Compound, Functional, Remark, Result
a-Ca-B-Si-O (cation ratio Ca:B:Si = 38:37:25), r²SCAN+rVV10, a learned potential made the glass, harmonic heat capacity at 500 K 0.982 J/(g K); harmonic heat capacity at 600 K 1.04 J/(g K)
amorphous Ge45As17Se38, r²SCAN+rVV10, a learned potential made the glass, harmonic heat capacity at 500 K 0.324 J/(g K); harmonic heat capacity at 600 K 0.326 J/(g K)
amorphous In75Hf20Ga5 oxide, r²SCAN+rVV10, a learned potential made the glass, harmonic heat capacity at 100 K 0.153 J/(g K); harmonic heat capacity at 150 K 0.222 J/(g K); harmonic heat capacity at 200 K 0.274 J/(g K); harmonic heat capacity at 250 K 0.312 J/(g K); harmonic heat capacity at 300 K 0.339 J/(g K); harmonic heat capacity at 400 K 0.372 J/(g K)
a-(Sn0.8Hf0.2)O2, r²SCAN+rVV10, a learned potential made the glass, harmonic heat capacity at 500 K 0.409 J/(g K); harmonic heat capacity at 600 K 0.423 J/(g K)
"amorphous arsenic-tellurium-selenium (23 at.% As, 16 at.% Te and 61 at.% Se)", r²SCAN+rVV10, a learned potential made the glass, harmonic heat capacity at 100 K 0.214 J/(g K); harmonic heat capacity at 150 K 0.249 J/(g K); harmonic heat capacity at 200 K 0.265 J/(g K); harmonic heat capacity at 250 K 0.273 J/(g K); harmonic heat capacity at 300 K 0.278 J/(g K); harmonic heat capacity at 400 K 0.284 J/(g K)
amorphous As8Se87S5, r²SCAN+rVV10, a learned potential made the glass, harmonic heat capacity at 500 K 0.321 J/(g K); harmonic heat capacity at 600 K 0.323 J/(g K)
"a-Si0.878N0.122:H (10 at.% H, density 2.283 g/cm³)", r²SCAN+rVV10, a learned potential made the glass, harmonic heat capacity at 500 K 0.900 J/(g K); harmonic heat capacity at 600 K 0.934 J/(g K)
"iron-niobium-boron amorphous alloy (74 at.% Fe, 11 at.% Nb and 15 at.% B)", r²SCAN, a learned potential made the glass, harmonic heat capacity at 500 K 0.446 J/(g K); harmonic heat capacity at 600 K 0.453 J/(g K)
"iron-nickel-boron amorphous alloy (75 at.% Fe, 5 at.% Ni and 20 at.% B)", r²SCAN, a learned potential made the glass, harmonic heat capacity at 500 K 0.501 J/(g K); harmonic heat capacity at 600 K 0.510 J/(g K)
a-In-Si-Ga-Sn-O (cation ratio In:Si:Ga:Sn = 41:24:22:13), r²SCAN+rVV10, a learned potential made the glass, harmonic heat capacity at 500 K 0.519 J/(g K); harmonic heat capacity at 600 K 0.540 J/(g K)
a-Si-Mg-Ti-O (cation ratio Si:Mg:Ti = 56:39:5), r²SCAN+rVV10, a learned potential made the glass, harmonic heat capacity at 100 K 0.271 J/(g K); harmonic heat capacity at 150 K 0.441 J/(g K); harmonic heat capacity at 200 K 0.581 J/(g K); harmonic heat capacity at 250 K 0.693 J/(g K); harmonic heat capacity at 300 K 0.783 J/(g K); harmonic heat capacity at 400 K 0.913 J/(g K)
"amorphous silicon-arsenic-tellurium (23 at.% Si, 17 at.% As and 60 at.% Te)", r²SCAN+rVV10, a learned potential made the glass, harmonic heat capacity at 500 K 0.254 J/(g K); harmonic heat capacity at 600 K 0.256 J/(g K)
"iron-cobalt-niobium amorphous alloy (53 at.% Fe, 36 at.% Co and 11 at.% Nb)", r²SCAN, a learned potential made the glass; some cells are partly ordered, harmonic heat capacity at 500 K 0.397 J/(g K); harmonic heat capacity at 600 K 0.400 J/(g K)
a-Sc-Ta-O (cation ratio Sc:Ta = 50:50), r²SCAN+rVV10, a learned potential made the glass, harmonic heat capacity at 100 K 0.149 J/(g K); harmonic heat capacity at 150 K 0.233 J/(g K); harmonic heat capacity at 200 K 0.298 J/(g K); harmonic heat capacity at 250 K 0.347 J/(g K); harmonic heat capacity at 300 K 0.383 J/(g K); harmonic heat capacity at 400 K 0.430 J/(g K)
a-Si-La-Mg-K-O (cation ratio Si:La:Mg:K = 64:22:8:6), r²SCAN+rVV10, a learned potential made the glass, harmonic heat capacity at 500 K 0.696 J/(g K); harmonic heat capacity at 600 K 0.733 J/(g K)
"amorphous germanium-antimony-selenium (12 at.% Ge, 34 at.% Sb and 54 at.% Se)", r²SCAN+rVV10, a learned potential made the glass, harmonic heat capacity at 100 K 0.202 J/(g K); harmonic heat capacity at 150 K 0.233 J/(g K); harmonic heat capacity at 200 K 0.247 J/(g K); harmonic heat capacity at 250 K 0.254 J/(g K); harmonic heat capacity at 300 K 0.259 J/(g K); harmonic heat capacity at 400 K 0.263 J/(g K)